Simulation summary

With r²SCAN, we obtain for Hf2V3Cu (space group R-3m) (fixed Hf2V3Pt cell) a ρ0λ along c of 11.50 10⁻¹⁶ Ω m².
With r²SCAN, we obtain for Li8OBr3Cl3 (space group R-3m) a heat of formation of -1.9 eV atom⁻¹.
Calculations on Ag7ZnAl4 (space group C2/m) with r²SCAN yield a C44 of 45.4 GPa, a C55 of 26.1 GPa, a C66 of 55.3 GPa, a C15 of 32.6 GPa, a C25 of -18.3 GPa and a C35 of -13.0 GPa.
Calculations on LaNiPdGe2 (space group I-4m2) with r²SCAN yield a magnitude of e²qQ/h at the Ni site of 1.98 MHz, a Ni NQR frequency ν_NQR (highest line) of 0.991 MHz, an electric field gradient (EFG) Vzz at palladium nuclei of 2.21 ×10²¹ V/m², a quadrupole asymmetry parameter for palladium of 0.00, a magnitude of e²qQ/h at the Pd site of 35.3 MHz and a Pd NQR frequency ν_NQR (highest line) of 10.6 MHz.
Calculations on the point defect N_Se in CuGa2AsSe2 (space group I-4m2) with r2SCAN with HSE06 band edges yield a (0/-) level relative to the valence band maximum of 0.05 eV and a (0/-) level's depth below the conduction band minimum of 0.83 eV.
Calculations on interstitial Cl (Cl_i) diffusion in monoclinic zirconia (space group P21/c) (1+ charge state) with r²SCAN (remark: The r2SCAN search in 96 sites also met a path whose top is at only about 1.2 eV) yield a migration energy in the (1 0 0) plane of 1.46 eV and a migration barrier ΔEm in all three dimensions (upper limit) of 2.57 eV.
With PBEsol, we obtain for stannite copper cadmium tin selenide (face: (0 0 1)) a weighted surface energy of the Wulff shape of 0.41 J/m2, an area fraction of the dominant facet family in the Wulff shape of 24 %, a particle flatness (Wulff model) of 1.43, an elongation of the Wulff polyhedron of 1, a sphericity of the equilibrium crystal shape of 0.94 and a formation energy at a particle size of 5 nm of -0.258 eV atom⁻¹.
Calculations on Ca2Pd6BAs (space group Pmmn) with r²SCAN yield a V/N of 18 Å³ per atom.
Calculations on LaZnIn (space group P63/mmc) with r²SCAN yield a C11 of 86.9 GPa, a C12 of 60.7 GPa, a C13 of 25.7 GPa, a C33 of 122 GPa and a C44 of 28.1 GPa.
Calculations on Hf2Si (space group I4/mcm) with rev-vdW-DF2 yield a density of electronic states g(E) within roughly 0.2 eV on either side of the Fermi level of 0.410 states/eV per atom.
With r²SCAN, we obtain for Sc2MgTiO (space group P4/mmm) a Ti–O nearest-neighbor distance of 2.15 Å, a Sc–O nearest-neighbor distance of 2.21 Å and a Sc–Mg nearest-neighbor distance of 3.09 Å.
Calculations on Sr2MgCu3Sb4 (space group P-4m2) with r²SCAN yield a L* of 69, a CIELAB a* (+ red, − green) of -3, a b* of -7 and a CIE 1976 a,b chroma of 8.
Calculations on electrons in BiMgO2F (space group P4mm) with HSE06 with spin–orbit coupling yield a 900 K Seebeck coefficient when doped to 1e+18 carriers per cubic centimeter of -536 μV/K, a 900 K Seebeck coefficient when doped to 1e+19 carriers per cubic centimeter of -339 μV/K and a 900 K Seebeck coefficient when doped to 1e+20 carriers per cubic centimeter of -153 μV/K.
With PBEsol+SOC, we obtain for CuNb2S5O (space group P1) (remark: doubtful: it includes the strain energy of another functional's geometry) a ΔH_mix relative to CuNb2O6 (P-1) and CuNb2S6 (P-1) of 29.26 meV/atom.
Calculations on brownmillerite Sr2In2O5 (space group Ima2) with r²SCAN yield a largest electro-optic tensor element rij of 2.91 pm/V, a (n³r)_max of 21.7 pm/V and a maximum electro-optic figure of merit n³r/ε (ε along the field) of 1.38 pm/V.
Calculations on the (112) surface of CuAu-ordered Ga2SbAs (space group P-4m2) with r2SCAN+rVV10 yield a γ_surf of 0.7 J/m2.
With r²SCAN, we obtain for TiCoPt (space group Cmcm) an electric field gradient (EFG) Vzz at titanium nuclei of -1.48 ×10²¹ V/m², a quadrupole asymmetry parameter for titanium of 0.54, a magnitude of e²qQ/h at the Ti site of 8.84 MHz, a Ti NQR frequency ν_NQR (highest line) of 1.84 MHz, an electric field gradient (EFG) Vzz at cobalt nuclei of 2.77 ×10²¹ V/m² and a quadrupole asymmetry parameter for cobalt of 0.46.
Calculations on Mg2GaPN4 (space group Pmn21) with r2SCAN+rVV10 yield a V/N of 11 Å³ per atom.
With r2SCAN+rVV10 with HSE06 band edges, we obtain for the cubic NiSi2(111)/rhombohedral AlF3(10-11) interface (remark: this method failed a lab check: a barrier's change between two metals on one substrate) an n-SBH of 3.75 eV and a p-SBH of 7.00 eV.
With PBEsol, we obtain for Ag5BrI4 (space group I4/mmm) (-2% biaxial strain in the (110) plane) a direction-averaged optical dielectric constant of 8.021 and a direction-averaged n(0) of 2.832.
Calculations on C12H6S6 (space group C2/c) (fixed C12H6Se6 cell) with rVV10 yield a CBM effective mass of 2.95 m0.
With r2SCAN+U, we obtain for trirutile-type nickel antimonate a magnitude of the Ni spin magnetic moment with spin-orbit coupling of 1.71 μ_B.
With r²SCAN, we obtain for Zr5Zn4Si4 (space group I4/m) an average interband ε₂ between 800 and 2500 nm of 35.
With HSE06, we obtain for P substituting for S (site 3 of 3) in Ba6PtS5 (space group C2/m) (1 in 15) a calculated maximum gap around the Fermi energy of 1.341 eV, a calculated E_gap (HOMO-LUMO) of 1.305 eV, a total spin moment per cell of 1 μ_B and a maximum spin magnetic moment on a single atom of 0.624 μ_B.